{"compound": "Ca3Mn2Si4O14", "space_group": "C2/c", "method": "r2SCAN+U", "bulk modulus [GPa]": 98}
{"compound": "F6 Ga1 Pd1", "space_group": "P-1, no. 2", "system": "at a temperature of 300 K", "method": "r2SCAN", "frequency below which heat is carried (50%) [cm-1]": 64, "frequency below which heat is carried (90%) [cm-1]": 144}
{"compound": "SmFeO3", "space_group": "R3c", "method": "r2SCAN+U", "remark": "4f moments left out", "net magnetic moment [μB per atom]": 0.00, "expt.": "SmFeO3 (orthoferrite, Pnma): saturation moment per atom = 0.0082 μB (in a saturating field, weak ferromagnetic moment of canted antiferromagnet)"}
{"compound": "TiAl/AlAs(001) metal-semiconductor junction", "method": "r2SCAN with HSE06 band edges", "remark": "this method failed a lab check: a barrier's change between two contacts on one III–V crystal; this method failed a lab check: a barrier's change between two nitrides or other such compounds on Si or Ge", "electron barrier [eV]": 0.57, "hole barrier [eV]": 1.42}
{"compound": "Ir2 Sc1", "space_group": "P63/mmc, no. 194", "method": "r2SCAN", "states at Fermi level with spin-orbit coupling [per eV per atom]": 0.27, "cohesive energy with spin-orbit coupling [eV/atom]": 6.45}
{"compound": "Sr4HfO6", "space_group": "R-3c", "method": "r2SCAN", "rms displacement along one axis at 0 K (Sr) [Å]": 0.041, "rms displacement along one axis at 0 K (Hf) [Å]": 0.028, "rms displacement along one axis at 0 K (O) [Å]": 0.060}
{"compound": "Mo5 N4", "space_group": "Cm, no. 8", "method": "r2SCAN", "formation energy [eV per atom]": -0.46}
{"compound": "In1 Mn1 Sc1 Se3", "space_group": "Cmcm, no. 63", "method": "r2SCAN+rVV10", "nearest neighbours (Mn–Se) [Å]": 2.45, "nearest neighbours (Sc–Se) [Å]": 2.73, "nearest neighbours (In–Se) [Å]": 3.20}
{"compound": "O2 Ta1", "space_group": "I41/a, no. 88", "system": "n-type carriers", "method": "r2SCAN+SOC", "remark": "The undoped crystal's own electrons and holes change the coefficient by 10 μV/K or more up to 10¹⁹ per cm³ at 600 K and up to 10²⁰ at 900 K, and the second set's often at heavier doping and lower temperature too. Those values hang on the gap, and on giving electrons and holes the same relaxation time. r2SCAN usually makes a gap too narrow. HSE06 gives these bands a gap of 1.07 eV", "Seebeck coefficient at 300 K (doping 1e+18 per cm³) [μV/K]": -488, "Seebeck coefficient at 300 K (doping 1e+19 per cm³) [μV/K]": -296, "Seebeck coefficient at 300 K (doping 1e+20 per cm³) [μV/K]": -135, "Seebeck coefficient at 300 K (doping 1e+21 per cm³) [μV/K]": -51}
{"compound": "Co1 Ni1 Pd4", "space_group": "Cmmm, no. 65", "method": "r2SCAN+SOC", "spin magnetisation [T]": 0.59}
{"compound": "Ag1 Cl4 Na3", "space_group": "I4/mmm, no. 139", "method": "r2SCAN", "mean electron effective mass [electron masses]": 0.43}
{"compound": "LiTeOF5", "space_group": "P1", "method": "derived from HSE06, and from the study of self-trapping (r2SCAN, with the carrier's self-interaction removed), with any spin-orbit correction", "theoretical band gap, with any spin-orbit shift, less the depth of the self-trapped hole's level [eV]": 1.67}
{"compound": "YScAg4", "space_group": "C2/m", "system": "+1.5% biaxial strain in the (010) plane", "method": "PBEsol", "lowest optical phonon at the zone centre (negative if imaginary) [cm⁻¹]": 76.63}
{"compound": "K1 Na1 O5 Si2", "space_group": "P21/c, no. 14", "method": "r2SCAN", "elastic constant (C11) [GPa]": 97.6, "elastic constant (C12) [GPa]": 24.7, "elastic constant (C13) [GPa]": 21.5, "elastic constant (C22) [GPa]": 98.8, "elastic constant (C23) [GPa]": 36.6, "elastic constant (C33) [GPa]": 58.5}
{"compound": "Ag1 Pd1 Sn6", "space_group": "R-3, no. 148", "method": "r2SCAN", "density [g/cm³]": 7.695, "mean distance to the nearest neighbour [Å]": 2.702, "lattice constant a [Å]": 6.660, "lattice constant c [Å]": 15.61, "mean distance from the Ag site to its 6 nearest neighbours [Å]": 2.858}
{"compound": "AgScHfSe4", "space_group": "Pm", "method": "HSE06", "net magnetic moment [μB per atom]": 0.00}
{"compound": "Au4 Mg4 Pd5", "space_group": "I4/m, no. 87", "method": "r2SCAN", "interband ε2 (3 eV)": 9.0, "interband ε2 (5 eV)": 4.8}
{"compound": "TaRuCoNi", "space_group": "Pmmm", "method": "SOGGA", "lowest optical phonon at the zone centre (negative if imaginary) [cm⁻¹]": 149.4}
{"compound": "Bi1 Cl5 Li1 Tl1", "space_group": "C2/c, no. 15", "method": "r2SCAN+rVV10", "mean Bader basin volume (Li) [Å³]": 3.7, "mean Bader basin volume (Tl) [Å³]": 32.9, "mean Bader basin volume (Bi) [Å³]": 20.2, "mean Bader basin volume (Cl) [Å³]": 34.6}
{"compound": "Ba3 Ge1 Mg1 N4(001) surface", "space_group": "Pnna, no. 52", "system": "3 Ba termination above 2 N, from the bulk band edges", "method": "HSE06", "surface ionization energy [eV]": 2.36}
{"compound": "Mo2 S1 Se3", "space_group": "P3m1, no. 156", "method": "r2SCAN", "mean electronic permittivity": 12.70, "mean static permittivity": 13.0, "mean polar phonon [meV]": 36, "mean phonon [meV]": 28}
{"compound": "Ga1 N1", "system": "complex formed by a vacant nitrogen site and a carbon-for-gallium substitution", "method": "r2SCAN", "remark": "C_Ga–v_N can rearrange into a lower defect", "binding energy (positive if they attract) (C_Ga(+1) + v_N(+3) → C_Ga–v_N(+4)) [eV]": 1.15, "binding energy (positive if they attract) (C_Ga(+1) + v_N(+1) → C_Ga–v_N(+2)) [eV]": 1.11, "binding energy (positive if they attract) (C_Ga(+1) + v_N(0) → C_Ga–v_N(+1)) [eV]": 1.83, "binding energy (positive if they attract) (C_Ga(+1) + v_N(-1) → C_Ga–v_N(0)) [eV]": 1.87}
{"compound": "Ba2 F6 O1 Sn1", "space_group": "Cc, no. 9", "system": "recoil-free γ-ray resonance absorption by tin-119", "method": "r2SCAN", "isomer shift against CaSnO3 or SnO2 (Sn) [mm/s]": -0.02, "quadrupole splitting (Sn) [mm/s]": 1.76, "field gradient Vzz (Sn) [×10²¹ V/m²]": -21.1, "field gradient's asymmetry (Sn)": 0.12}
{"compound": "beta-HgS", "space_group": "F-43m", "system": "La on Hg's site, in the growth that favours it most", "method": "r2SCAN+rVV10 with HSE06 band edges", "formation energy with Fermi level in mid gap [eV]": 0.69}
{"compound": "Rb2MgHF3", "space_group": "Immm", "method": "r2SCAN", "electrons per atom (filled shells, Rb 4p)": 6.0, "band centre from the valence band top (filled shells, Rb 4p) [eV]": -9.33, "electrons per atom (filled shells, H 1s)": 1.7, "band centre from the valence band top (filled shells, H 1s) [eV]": -0.43, "electrons per atom (filled shells, F 2p)": 5.8, "band centre from the valence band top (filled shells, F 2p) [eV]": -3.23}
{"compound": "LaInTe2", "space_group": "Amm2", "system": "electrons", "method": "r2SCAN+SOC", "remark": "The undoped crystal's own electrons and holes change the coefficient by 10 μV/K or more up to 10¹⁹ per cm³ at 600 K and up to 10¹⁹ at 900 K, and the second set's often at heavier doping and lower temperature too. Those values hang on the gap, and on giving electrons and holes the same relaxation time. r2SCAN usually makes a gap too narrow. HSE06 gives these bands a gap of 0.41 eV", "highest power factor over relaxation time (300 K) [×10¹⁰ W/(m K² s)]": 11, "highest power factor over relaxation time (600 K) [×10¹⁰ W/(m K² s)]": 26, "highest power factor over relaxation time (900 K) [×10¹⁰ W/(m K² s)]": 51}
{"compound": "C6H15NO4", "space_group": "P-3, no. 147", "method": "HSE06", "theoretical least direct gap [eV]": 7.39, "theoretical band gap with spin-orbit coupling [eV]": 7.26}
{"compound": "Co4 Sc1 Zr1", "space_group": "F-43m, no. 216", "method": "PET-OMat-S (machine-learned potential)", "longitudinal speed of sound in a polycrystal [km/s]": 5.296, "transverse speed of sound in a polycrystal [km/s]": 2.752, "elastic Debye temperature [K]": 384.6}
{"compound": "As1 S1 Si1", "space_group": "P-1, no. 2", "method": "HSE06", "theoretical least direct gap [eV]": 2.53}
{"compound": "Fe3 Ge2", "space_group": "P-6m2, no. 187", "method": "r2SCAN", "absorption of a small sphere in water (400 to 700 nm) [μm²/μm³]": 17, "absorption of a small sphere in water (700 to 1350 nm) [μm²/μm³]": 5.2}
{"compound": "Au2 Ba7 N2", "space_group": "C2/m, no. 12", "method": "r2SCAN", "field gradient Vzz (N) [×10²¹ V/m²]": 0.84, "field gradient's asymmetry (N)": 0.29, "quadrupole coupling size (N) [MHz]": 0.417, "highest NQR line (N) [MHz]": 0.343}
{"compound": "Ge1 O6 Sr1 Te1", "space_group": "P312, no. 149", "system": "chromium-for-tellurium substitution, at the chemical potential limit most favorable to the defect", "method": "r2SCAN with HSE06 band edges", "remark": "further charges may be stable", "formation energy with Fermi level at valence band top (charge 0) [eV]": 2.45, "formation energy with Fermi level at valence band top (charge -1) [eV]": 5.04, "formation energy with Fermi level at valence band top (charge -2) [eV]": 9.03, "formation energy with Fermi level at valence band top (charge -3) [eV]": 14.46}